Calculated properties

Q: What does DFT-HSE06 give for B vacancy in Ag2GaBO4 [I-4]?
A: The ε(+/0) − Ev is 0.16 eV, the Ec − ε(+/0) is 1.91 eV, the ε(0/−) − Ev is 1.25 eV, the Ec − ε(0/−) is 0.83 eV, the ε(−/2−) − Ev is 1.61 eV and the Ec − ε(−/2−) is 0.46 eV.

Q: What does DFT-r2SCAN give for triclinic Fe2VS4 [#2]?
A: The electric field gradient (EFG) Vzz at iron nuclei is -4.97 ×10²¹ V/m², the EFG asymmetry parameter η at the Fe site is 0.90, the electric field gradient (EFG) Vzz at vanadium nuclei is -2.98 ×10²¹ V/m², the EFG asymmetry parameter η at the V site is 0.77, the magnitude of the V quadrupole coupling constant is 3.75 MHz and the highest ν_NQR(V) is 0.752 MHz.

Task: estimate the r2SCAN+rVV10 result for monoclinic MgGeS3 [#14].
Answer: electric field gradient (EFG) Vzz at magnesium nuclei -1.24 ×10²¹ V/m², EFG asymmetry parameter η at the Mg site 0.89, magnitude of the Mg quadrupole coupling constant 5.95 MHz, highest ν_NQR(Mg) 1.60 MHz, electric field gradient (EFG) Vzz at germanium nuclei -3.27 ×10²¹ V/m² and EFG asymmetry parameter η at the Ge site 0.86

Task: estimate the DFT-r2SCAN result for NbO2 [C2/m].
Answer: magnetic moment per atom 0.00 Bohr magnetons per atom

Task: estimate the r2SCAN+rVV10 result for monoclinic RbKGeSe2S [#12].
Answer: electric field gradient (EFG) Vzz at rubidium nuclei 3.09 ×10²¹ V/m², EFG asymmetry parameter η at the Rb site 0.38, magnitude of the Rb quadrupole coupling constant 9.99 MHz, highest ν_NQR(Rb) 5.11 MHz, electric field gradient (EFG) Vzz at potassium nuclei 0.86 ×10²¹ V/m² and EFG asymmetry parameter η at the K site 0.06

Q: What does DFT-HSE06 give for Ho-site Mg (Mg(Ho)) in monoclinic TbHo3S6 [#11] (Wyckoff position 2e at (0.16, 0.25, 0.58)) (remark: 4f levels left out)?
A: The ε(+/−) − Ev is 0.31 eV and the Ec − ε(+/−) is 1.58 eV.

Q: What does DFT-r2SCAN give for rhombohedral UN [#166]?
A: The absorption cross section per unit volume of a small sphere in water from 400 to 700 nm is 20 μm²/μm³ and the absorption cross section per unit volume of a small sphere in water from 700 to 1350 nm is 7.7 μm²/μm³.

Task: estimate the DFT-r2SCAN result for tetragonal TiNb2Sn [#123].
Answer: ρλ along the worst axis 13.1 ×10⁻¹⁶ Ω m²

Task: estimate the DFT-r2SCAN result for tetragonal VFe6Sn [#123].
Answer: magnetic moment per atom 1.64 Bohr magnetons per atom

Task: estimate the DFT-r2SCAN result for orthorhombic Ca3Ga3Si2 [#63].
Answer: lightness (L*) 73, a* coordinate in CIELAB color space 1, b* coordinate in CIELAB colour space -3 and CIELAB chroma C* 3

Task: estimate the r2SCAN+rVV10 result for orthorhombic BaYAgTeSe2 [#63].
Answer: electric field gradient (EFG) Vzz at yttrium nuclei 2.77 ×10²¹ V/m², EFG asymmetry parameter η at the Y site 0.34, electric field gradient (EFG) Vzz at tellurium nuclei -10.0 ×10²¹ V/m², EFG asymmetry parameter η at the Te site 0.57, electric field gradient (EFG) Vzz at selenium nuclei 10.4 ×10²¹ V/m² and EFG asymmetry parameter η at the Se site 0.36

Q: What does DFT-r2SCAN give for AgRhTeO6 [P-31c]?
A: The antiferromagnetic-to-paramagnetic transition temperature is 76 K, the mean-field estimate of the ordering temperature is 91 K, the Curie-Weiss temperature θCW is -25 K, the energy width of the spin-wave spectrum is 50 meV, the largest spin-wave velocity is 17 km/s and the min. magnon speed is 10 km/s.

Q: What does AM05 give for tetragonal MgIn3 [#139]?
A: The formation energy is -0.06 eV per atom.

Q: What does DFT-r2SCAN give for Tl2PbTa2O7 [I4/mmm]?
A: The Bader partial charge averaged over Tl sites is 0.77 e, the Bader partial charge averaged over Pb sites is 1.47 e, the Bader partial charge averaged over Ta sites is 3.01 e and the Bader partial charge averaged over O sites is -1.29 e.

Q: What does r2SCAN+rVV10 give for monoclinic C6H16Br4N2Pb [#14]?
A: The electric field gradient (EFG) Vzz at nitrogen nuclei is 1.86 ×10²¹ V/m², the EFG asymmetry parameter η at the N site is 0.29, the magnitude of the N quadrupole coupling constant is 0.921 MHz, the highest ν_NQR(N) is 0.756 MHz, the electric field gradient (EFG) Vzz at lead nuclei is -7.02 ×10²¹ V/m² and the EFG asymmetry parameter η at the Pb site is 0.60.

Task: estimate the DFT-HSE06 result for As-site C (C(As)) in monoclinic Ca3Ge2As4 [#14] (Wyckoff position 4e at (0.03, 0.69, 0.22)).
Answer: ε(0/−) − Ev 0.03 eV and Ec − ε(0/−) 1.19 eV

Task: estimate the DFT-PBEsol result for tetragonal ZrTiO4 [#113] ([001] axis strained uniaxially by +1%).
Answer: average high-frequency dielectric constant 6.419, polarization-averaged long-wavelength refractive index 2.534 and birefringence Δn (ne − no) 0.143
In the lab, ZrTiO4 (Pbcn) shows a refractive index of 2.2 (film, at 500 nm).

Q: What does r2SCAN+U give for monoclinic RbUBr4 [#15]?
A: The μ_0M_s is 0.16 T.

Q: What does DFT-HSE06 give for Li2Se [Fdd2]?
A: The lowest q = 0 optical phonon frequency ν_opt (minus sign if imaginary) is 48.29 cm⁻¹.

Q: What does DFT-r2SCAN give for orthorhombic Al2GeS4 [#66]?
A: The Al–S nearest-neighbor distance is 2.25 angstrom and the Ge–S nearest-neighbor distance is 2.93 angstrom.

Task: estimate the DFT-r2SCAN result for tetragonal Cu3AlS4 [#121].
Answer: magnetic moment per atom 0.00 Bohr magnetons per atom

Q: What does DFT-r2SCAN give for Ba3Pt3Ga8 [Immm]?
A: The lightness (L*) is 79, the a* coordinate in CIELAB color space is 0.00, the b* coordinate in CIELAB colour space is 6 and the CIELAB chroma C* is 6.

Q: What does r2SCAN+rVV10 give for Ba2ScAlSe5 [Cmc21]?
A: The K0 is 43 GPa.

Task: estimate the DFT-HSE06 result for orthorhombic ZrTe3 [#63].
Answer: calculated band gap Eg 0.00 eV
Experimentally, ZrTe3 (monoclinic, P21/m) has a band gap of 0 eV (a metal, no gap).

Q: What does MS1 give for Cu substituting for Ag (3-fold site) in Ag5Bi2O6 [P-31m] (1 in 15)?
A: The density of electronic states g(E) within roughly 0.4 eV on either side of the Fermi level is 0.330 states/eV per atom, the total spin magnetic moment of the cell is 0.096 μB and the highest spin moment of any atom is 0.057 μB.

Q: What does r2SCAN+U give for monoclinic SrLa2MnO6 [#11]?
A: The maximum on-site magnetic moment is 2.61 μB, the μ_0M_s is 0.00 T and the energy of the lowest non-ferromagnetic order relative to the ferromagnetic state is -17 meV per magnetic atom.

Task: estimate the DFT-r2SCAN result for orthorhombic ScZr2N3 [#71].
Answer: energy below which phonons contribute half of the electrical resistivity at 77 K 23 meV

Q: What does DFT-r2SCAN give for rhombohedral GaAl3BP5 [#160] (-1% biaxial strain parallel to (0001))?
A: The lowest q = 0 optical phonon frequency ν_opt (minus sign if imaginary) is 70.22 cm⁻¹.

Q: What does r2SCAN + spin-orbit coupling give for hole carriers in 3R-CaGe2 [#166] (remark: The undoped crystal's own electrons and holes change the coefficient by 10 μV/K or more up to 10²⁰ per cm³ at 300 K, up to 10²⁰ at 600 K and up to 10²⁰ at 900 K, and the second set's often at heavier doping and lower temperature too. Those values, of which some even have their sign reversed, hang on the overlap, and on giving electrons and holes the same relaxation time. r2SCAN can close a real gap)?
A: The maximum S²σ/τ at 300 K is 0.49 ×10¹⁰ W/(m K² s), the maximum S²σ/τ at 600 K is 1.7 ×10¹⁰ W/(m K² s) and the maximum S²σ/τ at 900 K is 2.5 ×10¹⁰ W/(m K² s).

Q: What does DFT-HSE06 give for tetragonal K2ReI2Cl4 [#139]?
A: The calculated smallest direct band-gap energy Eg,dir is 2.95 eV.

Q: What does DFT-r2SCAN give for orthorhombic Rb6Si10O23 [#38] (remark: signs depend on the cell's orientation)?
A: The ionic contribution to the Pockels coefficient r42 is 1.20 pm/V, the ionic contribution to the Pockels coefficient r33 is -1.07 pm/V, the ionic contribution to the Pockels coefficient r23 is 0.78 pm/V, the ionic contribution to the Pockels coefficient r51 is -0.12 pm/V and the ionic contribution to the Pockels coefficient r13 is 0.02 pm/V.

Task: estimate the DFT-r2SCAN result for monoclinic CdZn2O3 [#9].
Answer: cell volume per atom 13.1 A^3/atom